Computed values

strontium arsenide (Sr3As2) [Immm]
functional: r²SCAN
conventional cell volume: 404.0 Å³
number of formula units Z: 2

Cr2CO [P-6m2]
functional: GGA-PBE
remark: doubtful
cell volume: 34.00 Å³
number of formula units Z: 1

Cs2CoFeS4 [Imm2]
functional: r2SCAN+rVV10
cell volume: 446.6 Å³
number of atoms in the cell: 16

AlOCl [Pmmn]
functional: RPBE
remark: it relaxed far from the starting structure
volume of the unit cell: 111.0 Å³
number of atoms in the cell: 6

Ba2YMn3O8 [P4/mmm]
functional: PBE+U
cell volume V (Z = 1): 185.6 Å³

Be2Pb2As3P [R3m]
functional: PET-OMAD-S (machine-learned potential)
cell volume V (hexagonal axes): 537.2 Å³
number of formula units Z: 3

K2Au2I3F3 [Fmm2]
functional: GGA-PBE
volume of the unit cell (40 atoms): 1455 Å³

Hf4Ru5Zn [P4/mmm]
functional: r²SCAN
cell volume: 161.6 Å³
number of atoms in the cell: 10
volume per atom: 16.16 Å³

WFeC [Pnma]
functional: r²SCAN
unit cell volume: 124.7 Å³
number of formula units Z: 4
volume per atom: 10.39 Å³

Zr2Zn2Sn [P4/mbm]
functional: r²SCAN
cell volume (10 atoms): 190.5 Å³

Pt4Br7F9 [P2]
functional: rev-vdW-DF2
volume of the unit cell: 392.8 Å³
number of atoms in the cell: 20

B3 silver(I) bromide
functional: GGA-PBEsol
cell volume V: 232.6 Å³
number of formula units Z: 4
volume per atom: 29.07 Å³